DFT results

With DFT (r2SCAN), we obtain for Sc3FeRu4 in P4/mmm, tetragonal an elastic tensor component C11 of 271 GPa, an elastic tensor component C12 of 113 GPa, an elastic tensor component C13 of 107 GPa, an elastic tensor component C33 of 278 GPa, an elastic tensor component C44 of 65.8 GPa and an elastic tensor component C66 of 61.2 GPa. Calculations on a film of SrCaSn(100) (Pnma) on AlF3(01-12) (R-3c) with r2SCAN+rVV10 yield a work of separation W_sep of 0.60 J m⁻², a closest atomic contact across the interface of 2.29 Å and an interface dipole barrier of -1.36 eV. With DFT (r2SCAN), we obtain for KGdGe2O6 in C2/c a Gd quadrupolar coupling magnitude of 448 MHz, a highest-frequency Gd NQR line of 225 MHz, an electric field gradient Vzz at Ge of -9.19 ×10²¹ V/m², a (Vxx − Vyy)/Vzz at the Ge site of 0.18, a Ge quadrupolar coupling magnitude of 43.5 MHz and a highest-frequency Ge NQR line of 7.24 MHz. Calculations on Sc2Zr3N4 in P-3m1, trigonal with DFT (r2SCAN) yield an E_f of -1.85 eV atom⁻¹. Calculations on TaMoN2 in P-6m2, hexagonal with optB88-vdW yield an average volume per atom of 10.6 Å^3/atom. Calculations on interstitial Ga (Ga_i) in tetragonal AgGaS2 with r2SCAN with HSE06 band edges (remark: further charges may be stable) yield a double donor level (2+/1+) above Ev of 0.54 eV, a double donor level (2+/1+) below Ec of 1.71 eV, a donor level (1+/0) above Ev of 2.22 eV and a donor ionization energy (1+/0) of 0.03 eV. With r2SCAN with HSE06 band edges, we obtain for interstitial H (H_i) in NaPO3NH3 in P63, hexagonal (equilibrated with the crystal's decomposition phases) a defect formation energy at the valence band maximum (q = +1) of -2.12 eV, a defect formation energy at the valence band maximum (q = 0) of 2.78 eV and a defect formation energy at the valence band maximum (q = -1) of 6.09 eV. With DFT (r2SCAN), we obtain for RhPt2Au in P4/mmm, tetragonal an E_f of 0.01 eV atom⁻¹. With a dielectric-dependent hybrid+SOC, we obtain for the AgTaO3–La0.5Bi0.5Al0.25Sc0.75O3 heterointerface, pseudomorphic on SrTiO3(001) a valence-band offset (first layer minus the second layer) of -0.405 eV, a computed Eg(first layer) of 3.285 eV and a computed Eg(second layer) of 3.628 eV. With r2SCAN+rVV10 shifted to the HSE06 gap, we obtain for TlGa3I4 in Cmmm, orthorhombic a computed onset–gap separation (E_onset − E_gap) of 0.26 eV, a photon energy at which the direct absorption coefficient reaches 10 μm⁻¹ of 2.89 eV, a linear absorption coefficient (direct transitions, 589 nm) of 0.92 per μm and an ideal solar cell efficiency for a 0.5 μm thick absorber with direct absorption only of 18.1 %. With hybrid DFT (HSE06), we obtain for YMoF6 in R-3 a max. abs. magnetic moment per Mo atom (within atomic spheres) of 1.76 μB. Calculations on MnGa2Br6Cl2 in C2/m, monoclinic with r2SCAN+U+rVV10 shifted to the HSE06 gap yield a n (λ = 589 nm, E nearly ⊥ ab) of 1.86, a refractive index n along [010] at λ = 589 nm of 1.87 and a refractive index at 589 nm in a direction 9° from the a axis of 1.93. Calculations on MnInO3 in P63/mmc, hexagonal with DFT (r2SCAN) yield an average volume per atom of 11.5 Å^3/atom. Calculations on Li3PSe4 in Pmn21, orthorhombic (under 3 GPa pressure) with DFT (PBEsol) yield a lowest Γ-point phonon frequency excluding acoustic modes (imaginary reported as negative) of 18.14 1/cm, a ⟨ε∞⟩ of 5.680 and a long-wavelength index of refraction (isotropic average) of 2.383. Calculations on a film of ThO2(110) (Fm-3m) on BaTiO3(110) (P4mm) with r2SCAN+rVV10 yield a work of separation W_sep of 1.45 J m⁻², a closest atomic contact across the interface of 2.33 Å and an interface dipole barrier of -1.12 eV. Calculations on Sr2N2Cl in C2/c, monoclinic with DFT (r2SCAN) yield a B0 of 49 GPa.